Calculations on ZrAgAl [Cmcm] with r2SCAN yield a Vzz at the Zr nucleus of -8.86 ×10²¹ V/m², a η of the EFG at Zr of 0.08, a size of the Zr NMR quadrupolar coupling CQ of 37.7 MHz, a maximum zirconium nuclear quadrupole resonance (NQR) frequency of 11.3 MHz, a Vzz at the Ag nucleus of -3.97 ×10²¹ V/m² and a η of the EFG at Ag of 0.77.